Calculated properties

yttrium francisite (YCu$_{3}$O$_{8}$Se$_{2}$Cl) by r²SCAN+U → volume of the conventional unit cell (30 atoms) 417.3 Å³
VMg$_{3}$N$_{2}$Se$_{2}$ (P2$_{1}$/m, No. 11) by r²SCAN+rVV10 → volume of the conventional unit cell (Z = 4) 493.4 Å³
AuInO (P4/mmm, No. 123) by SevenNet-0 (machine-learned potential) (remark: doubtful: it relaxed to a cell whose proportions differ from the given one's by over 8%) → volume of the conventional unit cell (Z = 1) 52.89 Å³, volume per atom 17.63 Å³
WCdZnCaO$_{6}$ (R3, No. 146) by LDA → volume of the conventional unit cell (hexagonal axes) 359.8 Å³, number of atoms in the cell 30
NaCl-type SnSb by PET-OMAD-S (machine-learned potential) → volume of the conventional unit cell 225.0 Å³, number of formula units Z 4
Pt$_{4}$Sr$_{3}$Si$_{2}$ (C2/m, No. 12) by r2SCAN → volume of the conventional unit cell (Z = 2) 407.7 Å³
ZnRb$_{4}$P$_{2}$ (R$\bar{3}$m, No. 166) by r²SCAN+SOC → volume of the conventional unit cell (hexagonal axes, 21 atoms) 807.0 Å³
CaNbNO2 (I4cm) by HSE06 → volume of the conventional unit cell 247.6 Å³, number of formula units Z 4
ThLi$_{4}$Te$_{4}$ (P$\bar{3}$m1, No. 164) by r²SCAN+D4 → volume of the conventional unit cell (9 atoms) 259.4 Å³
Ir$_{2}$La$_{6}$C (P2$_{1}$/c, No. 14) by r2SCAN → volume of the conventional unit cell (Z = 2) 509.4 Å³
MgCd$_{4}$SeTe$_{4}$ (R3m, No. 160) by r2SCAN → volume of the conventional unit cell (hexagonal axes) 1009 Å³, number of formula units Z 3
Sc$_{2}$Sr$_{2}$B$_{4}$O$_{11}$ (P$\bar{1}$, No. 2) by PBE → volume of the conventional unit cell (19 atoms) 227.0 Å³, volume per atom 11.95 Å³